Simulation summary

Ca<sub>2</sub>EuCu<sub>2</sub>O<sub>4</sub>Cl<sub>2</sub> in I4/mmm / r2SCAN+U / Drude plasma energy ħΩ_p 1.53 eV / rms band velocity at the Fermi level 1.24 ×10⁵ m/s / ρ<sub>0λ</sub> product 66.9 ×10⁻¹⁶ Ω m² / minimum plasma frequency 0.07 eV / highest plasma frequency ω<sub>p</sub> in any direction 1.87 eV / ρλ product along the best axis 44.9 ×10⁻¹⁶ Ω m²
Zr<sub>5</sub>FePb<sub>3</sub> in P6<sub>3</sub>/mcm / r2SCAN / Drude plasma energy ħΩ_p 2.75 eV / rms band velocity at the Fermi level 3.18 ×10⁵ m/s / ρ<sub>0λ</sub> product 22.6 ×10⁻¹⁶ Ω m² / minimum plasma frequency 1.80 eV / highest plasma frequency ω<sub>p</sub> in any direction 4.03 eV / ρλ product along the best axis 11.4 ×10⁻¹⁶ Ω m²
UPtGa in P-62m / r2SCAN / Drude plasma energy ħΩ_p 1.24 eV / rms band velocity at the Fermi level 1.48 ×10⁵ m/s / ρ<sub>0λ</sub> product 55.2 ×10⁻¹⁶ Ω m² / minimum plasma frequency 1.14 eV / highest plasma frequency ω<sub>p</sub> in any direction 1.28 eV / ρλ product along the best axis 51.7 ×10⁻¹⁶ Ω m²
Zr<sub>2</sub>Pt<sub>3</sub>Al<sub>5</sub> in Cmc2<sub>1</sub> / r2SCAN / Drude plasma energy ħΩ_p 3.20 eV / rms band velocity at the Fermi level 4.21 ×10⁵ m/s / ρ<sub>0λ</sub> product 21.5 ×10⁻¹⁶ Ω m² / minimum plasma frequency 1.54 eV / highest plasma frequency ω<sub>p</sub> in any direction 4.91 eV / ρλ product along the best axis 9.66 ×10⁻¹⁶ Ω m²
SrMnCoP<sub>2</sub> in I-4m2 / r2SCAN / Drude plasma energy ħΩ_p 2.80 eV / rms band velocity at the Fermi level 4.02 ×10⁵ m/s / ρ<sub>0λ</sub> product 27.5 ×10⁻¹⁶ Ω m² / minimum plasma frequency 2.76 eV / highest plasma frequency ω<sub>p</sub> in any direction 2.81 eV / ρλ product along the best axis 27.2 ×10⁻¹⁶ Ω m²
PrPdSi in P2<sub>1</sub>/c / r2SCAN / Drude plasma energy ħΩ_p 1.68 eV / rms band velocity at the Fermi level 2.39 ×10⁵ m/s / ρ<sub>0λ</sub> product 45.0 ×10⁻¹⁶ Ω m² / minimum plasma frequency 1.18 eV / highest plasma frequency ω<sub>p</sub> in any direction 1.99 eV / ρλ product along the best axis 31.6 ×10⁻¹⁶ Ω m²
Ti<sub>4</sub>Co<sub>2</sub>In<sub>5</sub> in P2/m / r2SCAN / Drude plasma energy ħΩ_p 2.58 eV / rms band velocity at the Fermi level 3.45 ×10⁵ m/s / ρ<sub>0λ</sub> product 26.8 ×10⁻¹⁶ Ω m² / minimum plasma frequency 1.48 eV / highest plasma frequency ω<sub>p</sub> in any direction 3.43 eV / ρλ product along the best axis 15.7 ×10⁻¹⁶ Ω m²
TaW<sub>2</sub>Si<sub>6</sub> in C222 / r2SCAN / Drude plasma energy ħΩ_p 2.94 eV / rms band velocity at the Fermi level 4.63 ×10⁵ m/s / ρ<sub>0λ</sub> product 27.5 ×10⁻¹⁶ Ω m² / minimum plasma frequency 2.20 eV / highest plasma frequency ω<sub>p</sub> in any direction 3.97 eV / ρλ product along the best axis 14.8 ×10⁻¹⁶ Ω m²
W3Mo5 in Im-3m / r2SCAN / Drude plasma energy ħΩ_p 7.52 eV / rms band velocity at the Fermi level 8.17 ×10⁵ m/s / ρ<sub>0λ</sub> product 7.44 ×10⁻¹⁶ Ω m²
ScZr<sub>2</sub>Al in I4/mmm / r2SCAN / Drude plasma energy ħΩ_p 3.59 eV / rms band velocity at the Fermi level 3.61 ×10⁵ m/s / ρ<sub>0λ</sub> product 14.8 ×10⁻¹⁶ Ω m² / minimum plasma frequency 2.80 eV / highest plasma frequency ω<sub>p</sub> in any direction 3.93 eV / ρλ product along the best axis 12.1 ×10⁻¹⁶ Ω m²
Ni<sub>2</sub>As<sub>3</sub> in R-3c / r2SCAN / Drude plasma energy ħΩ_p 3.60 eV / rms band velocity at the Fermi level 4.09 ×10⁵ m/s / ρ<sub>0λ</sub> product 16.5 ×10⁻¹⁶ Ω m² / minimum plasma frequency 3.47 eV / highest plasma frequency ω<sub>p</sub> in any direction 3.85 eV / ρλ product along the best axis 15.6 ×10⁻¹⁶ Ω m²
Zr<sub>2</sub>TiAl<sub>3</sub> in P6<sub>3</sub>/mmc / r2SCAN / Drude plasma energy ħΩ_p 2.28 eV / rms band velocity at the Fermi level 2.08 ×10⁵ m/s / ρ<sub>0λ</sub> product 22.1 ×10⁻¹⁶ Ω m² / minimum plasma frequency 1.94 eV / highest plasma frequency ω<sub>p</sub> in any direction 2.43 eV / ρλ product along the best axis 20.1 ×10⁻¹⁶ Ω m²
Ca<sub>2</sub>Pd<sub>2</sub>Pt in Immm / r2SCAN / Drude plasma energy ħΩ_p 3.27 eV / rms band velocity at the Fermi level 5.67 ×10⁵ m/s / ρ<sub>0λ</sub> product 28.2 ×10⁻¹⁶ Ω m² / minimum plasma frequency 2.75 eV / highest plasma frequency ω<sub>p</sub> in any direction 3.71 eV / ρλ product along the best axis 22.0 ×10⁻¹⁶ Ω m²
Hf<sub>3</sub>InP in Cmcm / r2SCAN / Drude plasma energy ħΩ_p 3.42 eV / rms band velocity at the Fermi level 3.85 ×10⁵ m/s / ρ<sub>0λ</sub> product 17.1 ×10⁻¹⁶ Ω m² / minimum plasma frequency 2.66 eV / highest plasma frequency ω<sub>p</sub> in any direction 4.57 eV / ρλ product along the best axis 10.2 ×10⁻¹⁶ Ω m²
BaPtCd<sub>2</sub> in Cmcm / r2SCAN / Drude plasma energy ħΩ_p 3.80 eV / rms band velocity at the Fermi level 5.29 ×10⁵ m/s / ρ<sub>0λ</sub> product 20.7 ×10⁻¹⁶ Ω m² / minimum plasma frequency 2.69 eV / highest plasma frequency ω<sub>p</sub> in any direction 4.30 eV / ρλ product along the best axis 15.8 ×10⁻¹⁶ Ω m²
ScRhCuAu in Pmmm / r2SCAN / Drude plasma energy ħΩ_p 3.28 eV / rms band velocity at the Fermi level 7.17 ×10⁵ m/s / ρ<sub>0λ</sub> product 34.2 ×10⁻¹⁶ Ω m² / minimum plasma frequency 3.18 eV / highest plasma frequency ω<sub>p</sub> in any direction 3.36 eV / ρλ product along the best axis 33.3 ×10⁻¹⁶ Ω m²
GdRu<sub>2</sub>P<sub>2</sub> in I4/mmm / r2SCAN / Drude plasma energy ħΩ_p 3.58 eV / rms band velocity at the Fermi level 5.13 ×10⁵ m/s / ρ<sub>0λ</sub> product 21.2 ×10⁻¹⁶ Ω m² / minimum plasma frequency 3.31 eV / highest plasma frequency ω<sub>p</sub> in any direction 4.08 eV / ρλ product along the best axis 17.2 ×10⁻¹⁶ Ω m²
LaFe2Al5 in Immm / r2SCAN / Drude plasma energy ħΩ_p 2.66 eV / rms band velocity at the Fermi level 3.48 ×10⁵ m/s / ρ<sub>0λ</sub> product 25.8 ×10⁻¹⁶ Ω m² / minimum plasma frequency 2.14 eV / highest plasma frequency ω<sub>p</sub> in any direction 3.17 eV / ρλ product along the best axis 18.4 ×10⁻¹⁶ Ω m²
SrRh<sub>2</sub>B<sub>2</sub>N in I4/mmm / r2SCAN / Drude plasma energy ħΩ_p 4.68 eV / rms band velocity at the Fermi level 6.53 ×10⁵ m/s / ρ<sub>0λ</sub> product 16.5 ×10⁻¹⁶ Ω m² / minimum plasma frequency 2.23 eV / highest plasma frequency ω<sub>p</sub> in any direction 5.51 eV / ρλ product along the best axis 12.0 ×10⁻¹⁶ Ω m²
Ba<sub>2</sub>Sr<sub>6</sub>Pd in Fm-3m / r2SCAN / Drude plasma energy ħΩ_p 2.03 eV / rms band velocity at the Fermi level 3.55 ×10⁵ m/s / ρ<sub>0λ</sub> product 44.7 ×10⁻¹⁶ Ω m² / spin polarization of the current -3 %
CaRh<sub>2</sub>GaSi in P4/nmm / r2SCAN / Drude plasma energy ħΩ_p 4.51 eV / rms band velocity at the Fermi level 6.39 ×10⁵ m/s / ρ<sub>0λ</sub> product 16.0 ×10⁻¹⁶ Ω m² / minimum plasma frequency 3.94 eV / highest plasma frequency ω<sub>p</sub> in any direction 4.77 eV / ρλ product along the best axis 13.9 ×10⁻¹⁶ Ω m²
ZrNi<sub>5</sub>Al<sub>2</sub> in I4/mmm / r2SCAN / Drude plasma energy ħΩ_p 3.51 eV / rms band velocity at the Fermi level 4.28 ×10⁵ m/s / ρ<sub>0λ</sub> product 18.2 ×10⁻¹⁶ Ω m² / minimum plasma frequency 2.64 eV / highest plasma frequency ω<sub>p</sub> in any direction 3.87 eV / ρλ product along the best axis 15.0 ×10⁻¹⁶ Ω m²
Sr<sub>2</sub>Pd<sub>6</sub>Ge<sub>3</sub> in P-62m / r2SCAN / Drude plasma energy ħΩ_p 3.33 eV / rms band velocity at the Fermi level 4.58 ×10⁵ m/s / ρ<sub>0λ</sub> product 21.5 ×10⁻¹⁶ Ω m² / minimum plasma frequency 2.91 eV / highest plasma frequency ω<sub>p</sub> in any direction 4.04 eV / ρλ product along the best axis 14.9 ×10⁻¹⁶ Ω m²
YSc<sub>2</sub>Al in Immm / r2SCAN / Drude plasma energy ħΩ_p 2.90 eV / rms band velocity at the Fermi level 2.74 ×10⁵ m/s / ρ<sub>0λ</sub> product 17.1 ×10⁻¹⁶ Ω m² / minimum plasma frequency 2.46 eV / highest plasma frequency ω<sub>p</sub> in any direction 3.25 eV / ρλ product along the best axis 13.4 ×10⁻¹⁶ Ω m²